Q: What does r²SCAN give for the SmPdSn (101) surface in Pnma (Sm-terminated, with SmPdSn beneath)?
A: The tensile surface stress averaged over directions is 0.5 N/m.

Task: estimate the r2SCAN+U shifted to the HSE06 gap result for Cu2CoCrO4 in P-3m1.
Answer: theoretical onset above band gap 0.53 eV, onset of direct absorption at 10 per μm 3.12 eV, direct absorption at 589 nm 0.00 per μm and efficiency of an ideal solar cell 0.5 μm thick by direct absorption 4.1 %

Task: estimate the HSE result for a pair made of O-site N and Zr-site Sc in m-ZrO2 (remark: the host may rearrange around N_O–Sc_Zr(+3)).
Answer: net spin moment (charge +3) 1 μB

Task: estimate the r²SCAN result for PrNbO4 in C2/c.
Answer: energy of formation -3.40 eV per atom

Task: estimate the r2SCAN+rVV10 result for Ca3RuBr3 in P2_1/m.
Answer: volume 29.9 Å³ per atom

Q: What does r²SCAN give for CdGe2O5 in P-1?
A: The lattice thermal conductivity along a at 300 K by the Boltzmann equation in r2SCAN is 3.95 W/(m K), the lattice thermal conductivity along b at 300 K by the Boltzmann equation in r2SCAN is 3.58 W/(m K), the lattice thermal conductivity along c at 300 K by the Boltzmann equation in r2SCAN is 3.95 W/(m K), the free path beyond which half of the heat is carried at 300 K by the Boltzmann equation in r2SCAN is 17.5 nm, the mean lattice thermal conductivity with one isotope of each element at 300 K by the Boltzmann equation in r2SCAN is 4.00 W/(m K) and the share of the heat-carrying phonons' scattering that is by four-phonon collisions at 300 K by the Boltzmann equation in r2SCAN is 12.9 %.

Task: estimate the HSE result for Ge-site Sb in Lu2Ge2O7 in P-1 (2i site at (0.23, 0.94, 0.35)).
Answer: transition level above valence band (+1/-1) 3.88 eV and transition level below conduction band (+1/-1) 1.42 eV

Q: What does r2SCAN with HSE06 band edges give for interstitial F in BaAlF5 in P21/c (in the growth that favours it most)?
A: The formation energy with Fermi level at valence band top (charge +1) is 0.82 eV, the formation energy with Fermi level at valence band top (charge 0) is 1.90 eV and the formation energy with Fermi level at valence band top (charge -1) is 4.70 eV.

Task: estimate the r²SCAN result for L12 Mn3Ir.
Answer: log moment slope with log volume 0.74 and hydrostatic bulk modulus 142 GPa

Q: What does r2SCAN with HSE06 band edges give for an O monovacancy in LiCl·H2O in Cmcm (remark: further charges may be stable)?
A: The transition level above valence band (+2/0) is 1.99 eV and the transition level below conduction band (+2/0) is 4.95 eV.

Task: estimate the r2SCAN+rVV10 result for Cmcm TiSi2(010) on P2/c ScNbO4(010).
Answer: shortest distance across 1.99 Å and interface dipole 0.69 eV

Task: estimate the rVV10 result for UGe3 in Pm-3m.
Answer: bulk modulus 98 GPa

Task: estimate the r2SCAN+rVV10 result for Sr3PbSeS3 in P4/mmm.
Answer: theoretical band gap 1.62 eV

Q: What does r²SCAN give for a neutral As vacancy in BaPd2PAs in I4/mmm (30-atom cell)?
A: The density of states within about 0.4 eV of the Fermi level is 0.357 states/eV per atom.

Q: What does r²SCAN give for Fe3Ge2 in P-6m2?
A: The electrons per atom (filled shells, Fe 3d) is 6.8, the band centre from the Fermi level (filled shells, Fe 3d) is -2.78 eV, the electrons per atom (filled shells, Ge 4s) is 1.5, the band centre from the Fermi level (filled shells, Ge 4s) is -9.42 eV, the electrons per atom (filled shells, Ge 4p) is 3.1 and the band centre from the Fermi level (filled shells, Ge 4p) is -3.92 eV.

Task: estimate the SevenNet-l3i5 (machine-learned potential) result for La4PSeS2 in I-4m2.
Answer: shear modulus (Hill average) 32.71 GPa, Young's modulus (Hill average) 85.60 GPa, highest zone-centre vibration of the computed cell 251.9 cm⁻¹, energy of mixing from La4PSe3 and La4PS3 in the I4/mmm structure 10.25 meV/atom, Poisson's ratio (Hill average) 0.308 and longitudinal speed of sound in a polycrystal 4.570 km/s